Computed values

## Mn5Si3-type Si₃Y₅
r²SCAN results
shear modulus G: 57 GPa
Young's modulus: 136 GPa

## CsTmCdTe3 (space group Cmcm)
r2SCAN+rVV10 results
shear modulus G: 15 GPa
Young's modulus: 37 GPa

## orthorhombic CuFeO₅P (space group Pnma, orthorhombic)
r2SCAN+U results
shear modulus G: 59.9 GPa
Young's modulus: 159 GPa
Poisson's ratio: 0.33
D_calc: 4.41 g/cc
bulk modulus: 146 GPa
universal anisotropy index A^U: 0.58

## tetragonal Ag₄Al₈Ca (space group I4/mmm, tetragonal)
r²SCAN results
shear modulus G: 51.0 GPa
Young's modulus: 129 GPa
Poisson's ratio: 0.26
D_calc: 5.00 g/cc
bulk modulus: 89.9 GPa
universal anisotropy index A^U: 0.01

## cubic PSV₆ (space group Pm3̄, cubic)
r²SCAN results
shear modulus G: 136 GPa
Young's modulus: 338 GPa

## tetragonal NiSiTh (space group I4₁md, tetragonal)
r²SCAN results
shear modulus G: 41.6 GPa
Young's modulus: 113 GPa
Poisson's ratio: 0.35
D_calc: 9.09 g/cc
bulk modulus: 128 GPa
universal anisotropy index A^U: 0.29

## kullerudite (nickel diselenide)
r²SCAN results
shear modulus G: 49 GPa
Young's modulus: 122 GPa

## monoclinic C₁₆H₁₇NO₂S (space group P2₁, monoclinic)
r2SCAN+rVV10 results
shear modulus G: 3.8 GPa
Young's modulus: 10.3 GPa
Poisson's ratio: 0.35
D_calc: 1.38 g/cc
bulk modulus: 10.9 GPa
universal anisotropy index A^U: 0.78